DFT results

Crystal; Symmetry; Theory; Remark; Net moment per formula unit [μB]
CdSiTe3; C2/m; vdW-DF3-opt2; -; 0.00
Fe4Co3Mn; Pmmm; PBEsol; another spin order may be lower; 17.07